zinc aluminum selenide (I-4, #82) by PBE -> cell volume V 347.7 Å³, number of atoms in the cell 14
BePtSe3 (Pnma, orthorhombic) by r2SCAN+rVV10 -> unit cell volume (Z = 16) 1554 Å³
SrAu<sub>4</sub>Ga<sub>8</sub>Si (P4mm, #99) by r²SCAN -> unit cell volume 272.0 Å³, number of atoms in the cell 14
Tm<sub>2</sub>Ho<sub>3</sub>Fe<sub>2</sub>Cd<sub>4</sub> (Pbam, #55) by PBE -> cell volume V (22 atoms) 505.1 Å³
Ge<sub>3</sub>Hf<sub>3</sub>N<sub>8</sub> (P-6, #174) by SevenNet-0 (machine-learned potential) -> conventional cell volume (Z = 1) 208.6 Å³
CdInPS (R3m, #160) by r²SCAN -> unit cell volume (hexagonal axes) 307.2 Å³, number of atoms in the cell 12
Mo<sub>2</sub>SSe<sub>2</sub>Te (P3m1, #156) by LDA -> volume of the conventional unit cell 117.7 Å³, number of atoms in the cell 6
CaZn<sub>5</sub> (P6/mmm, #191) by PET-OMAD-S (machine-learned potential) -> conventional cell volume 100.2 Å³, number of formula units Z 1
cubic antiperovskite Ni<sub>3</sub>GaN by PBEsol -> unit-cell volume 51.99 Å³, number of atoms in the cell 5
CuAg<sub>2</sub>O (C2/m, #12) by HSE12 -> volume of the unit cell (Z = 4) 224.1 Å³
Ti3HfCN3 (P4mm) by r²SCAN -> conventional cell volume 82.42 Å³, number of formula units Z 1
cadmium telluride (Cmc2<sub>1</sub>, #36) by PBEsol -> unit cell volume 273.9 Å³, number of formula units Z 4
In<sub>3</sub>GaBr<sub>6</sub> (Cmc2<sub>1</sub>, #36) by r2SCAN+rVV10 -> unit-cell volume 1397 Å³, number of atoms in the cell 40
W3Nb (Cmcm) by PET-OMat-S (machine-learned potential) -> unit cell volume (16 atoms) 265.9 Å³
HfPbO<sub>4</sub> (P-42<sub>1</sub>m, #113) by r2SCAN+SOC -> volume of the conventional unit cell 159.4 Å³, number of atoms in the cell 12
Sc2Pd4ZnIn (R-3m) by r²SCAN -> cell volume (hexagonal axes) 398.4 Å³, number of atoms in the cell 24, volume per atom 16.60 Å³
SrHgS<sub>2</sub> (C2/m, #12) by PBEsol -> cell volume V 234.1 Å³, number of formula units Z 2
FeAl<sub>7</sub>Nb<sub>8</sub>O<sub>32</sub> (Pm, #6) by r²SCAN -> volume of the unit cell (48 atoms) 570.2 Å³
Au3TeSe3Br (R3m) by PET-OMat-S (machine-learned potential) -> unit-cell volume (hexagonal axes) 730.3 Å³, number of formula units Z 3
Pb2O3 (R-3) by r²SCAN -> unit cell volume (hexagonal axes, 30 atoms) 534.9 Å³, volume per atom 17.83 Å³
TaNb<sub>3</sub>N<sub>4</sub> (Pmm2, #25) by PBEsol -> volume of the conventional unit cell 83.46 Å³, number of atoms in the cell 8
NaAlS<sub>2</sub> (I-4m2, #119) by r²SCAN -> unit cell volume 162.4 Å³, number of atoms in the cell 8
In<sub>3</sub>AlAs<sub>4</sub> (Pmmm, #47) by LDA -> unit cell volume 172.5 Å³, number of atoms in the cell 8, volume per atom 21.56 Å³
Na3NbO4 (P4122) by r²SCAN -> unit cell volume 384.6 Å³, number of atoms in the cell 32